Simulation summary

According to r2SCAN with HSE06 band edges, Se on Br's site in K3B6O10Br (R3m) has a ZPL (h⁺ capture at q = -1) of 3.35 eV, a Franck–Condon relaxation energy on hole trapping by the -1 charge state of 0.74 eV, an avg. phonon energy (h⁺ capture at q = -1) of 51 meV, a lower bound on the Huang–Rhys factor S for hole capture in charge state -1 of 14.6, a classical energy barrier for hole capture by multiphonon emission at charge -1 of 2.29 eV and a free-to-bound emission peak (radiative hole capture, initial q = -1) of 2.61 eV.
According to r2SCAN+rVV10 with HSE06 band edges, the phosphorus vacancy in orthorhombic BaCaMgAsP (Cmc21, no. 36) (remark: further charges may be stable) has a zero-phonon line for electron capture in charge state +2 of 1.09 eV, a lattice relaxation energy for electron capture by the +2 charge state of 0.33 eV, an average phonon energy for electron capture in charge state +2 of 25 meV, a S (Huang–Rhys, lower bound) for e⁻ capture at q = +2 of 13.2, a classical barrier for electron capture by multiphonon emission at a center of charge +2 of 0.44 eV and a peak photon energy emitted if electron capture by the +2 charge state is radiative of 0.76 eV.
At the r2SCAN with HSE06 band edges level, Sn vacancy in stannite Cu2CdSnSe4 (I-42m) shows a ZPL (h⁺ capture at q = +1) of 0.33 eV, a Franck–Condon relaxation energy on hole trapping by the +1 charge state of 0.11 eV, an avg. phonon energy (h⁺ capture at q = +1) of 14 meV, a lower bound on the Huang–Rhys factor S for hole capture in charge state +1 of 7.9, a classical energy barrier for hole capture by multiphonon emission at charge +1 of 0.10 eV and a free-to-bound emission peak (radiative hole capture, initial q = +1) of 0.22 eV.
At the r2SCAN with HSE06 band edges level, a substitutional zinc impurity at the lithium site in orthorhombic CsLiSO4 (Pnma, no. 62) (remark: The perfect crystal gains by a distortion that a defect or a carrier set off in another calculation, so it is probably unstable at 0 K, and these numbers are for the undistorted form) shows a ZPL (h⁺ capture at q = -1) of 4.67 eV, a Franck–Condon relaxation energy on hole trapping by the -1 charge state of 2.10 eV, an avg. phonon energy (h⁺ capture at q = -1) of 37 meV, a lower bound on the Huang–Rhys factor S for hole capture in charge state -1 of 56.6, a classical energy barrier for hole capture by multiphonon emission at charge -1 of 0.78 eV and a free-to-bound emission peak (radiative hole capture, initial q = -1) of 2.56 eV.
At the r2SCAN with HSE06 band edges level, Cl on O's site in Zr3SiO8 (I-42m) (site 8i at 0.2 0.2 0.42) (remark: further charges may be stable) shows a ZPL (h⁺ capture at q = 0) of 4.87 eV, a Franck–Condon relaxation energy on hole trapping by the 0 charge state of 0.75 eV, an avg. phonon energy (h⁺ capture at q = 0) of 78 meV, a lower bound on the Huang–Rhys factor S for hole capture in charge state 0 of 9.7, a classical energy barrier for hole capture by multiphonon emission at charge 0 of 5.62 eV and a free-to-bound emission peak (radiative hole capture, initial q = 0) of 4.12 eV.
According to r2SCAN with HSE06 band edges, a substitutional cobalt impurity at the tantalum site in monoclinic LaTaO4 has a ZPL (h⁺ capture at q = -3) of 2.85 eV, a Franck–Condon relaxation energy on hole trapping by the -3 charge state of 0.87 eV, an avg. phonon energy (h⁺ capture at q = -3) of 67 meV, a lower bound on the Huang–Rhys factor S for hole capture in charge state -3 of 13.1, a classical energy barrier for hole capture by multiphonon emission at charge -3 of 1.12 eV and a free-to-bound emission peak (radiative hole capture, initial q = -3) of 1.97 eV.
At the r2SCAN+rVV10 with HSE06 band edges level, the cadmium self-interstitial in wurtzite CdSe (P63mc, no. 186) (remark: further charges may be stable) shows a ZPL (h⁺ capture at q = +1) of 1.33 eV, a Franck–Condon relaxation energy on hole trapping by the +1 charge state of 0.44 eV, an avg. phonon energy (h⁺ capture at q = +1) of 15 meV, a lower bound on the Huang–Rhys factor S for hole capture in charge state +1 of 28.9, a classical energy barrier for hole capture by multiphonon emission at charge +1 of 0.45 eV and a free-to-bound emission peak (radiative hole capture, initial q = +1) of 0.89 eV.
According to r2SCAN with HSE06 band edges, a substitutional niobium impurity at the hafnium site in hexagonal Ag2HfF6 (P-62m, no. 189) (remark: further charges may be stable) has a ZPL (h⁺ capture at q = 0) of 3.16 eV, a Franck–Condon relaxation energy on hole trapping by the 0 charge state of 1.76 eV, an avg. phonon energy (h⁺ capture at q = 0) of 33 meV and a lower bound on the Huang–Rhys factor S for hole capture in charge state 0 of 53.1.
According to r2SCAN with HSE06 band edges, Li on Mg's site in BaMgO2 (P4/nmm) (remark: further charges may be stable) has a zero-phonon line for electron capture in charge state 0 of 2.98 eV, a lattice relaxation energy for electron capture by the 0 charge state of 0.78 eV, an average phonon energy for electron capture in charge state 0 of 59 meV, a S (Huang–Rhys, lower bound) for e⁻ capture at q = 0 of 13.2, a classical barrier for electron capture by multiphonon emission at a center of charge 0 of 1.56 eV and a peak photon energy emitted if electron capture by the 0 charge state is radiative of 2.20 eV.
According to r2SCAN with HSE06 band edges, the yttrium vacancy in orthorhombic Y2WO6 (P212121, no. 19) (site 4a at 0.02 0.1 0.47) has a zero-phonon line for electron capture in charge state -2 of 2.87 eV, a lattice relaxation energy for electron capture by the -2 charge state of 1.35 eV, an average phonon energy for electron capture in charge state -2 of 55 meV, a S (Huang–Rhys, lower bound) for e⁻ capture at q = -2 of 24.6, a classical barrier for electron capture by multiphonon emission at a center of charge -2 of 0.43 eV and a peak photon energy emitted if electron capture by the -2 charge state is radiative of 1.52 eV.
At the r2SCAN with HSE06 band edges level, the cesium self-interstitial in tetragonal CsRb2CdH5 (I4/mcm, no. 140) shows a ZPL (h⁺ capture at q = 0) of 3.26 eV, a Franck–Condon relaxation energy on hole trapping by the 0 charge state of 0.39 eV, an avg. phonon energy (h⁺ capture at q = 0) of 88 meV, a classical energy barrier for hole capture by multiphonon emission at charge 0 of 5.34 eV, a free-to-bound emission peak (radiative hole capture, initial q = 0) of 2.87 eV and a full width at half maximum of the emission band at 300 K for hole capture at charge 0 of 0.45 eV.
According to r2SCAN with HSE06 band edges, a substitutional aluminum impurity at the silicon site in orthorhombic Mg2SiSe4 (Pnma, no. 62) (remark: further charges may be stable) has a zero-phonon line for electron capture in charge state 0 of 2.58 eV, a lattice relaxation energy for electron capture by the 0 charge state of 0.57 eV, an average phonon energy for electron capture in charge state 0 of 29 meV, a S (Huang–Rhys, lower bound) for e⁻ capture at q = 0 of 19.5, a classical barrier for electron capture by multiphonon emission at a center of charge 0 of 1.78 eV and a peak photon energy emitted if electron capture by the 0 charge state is radiative of 2.01 eV.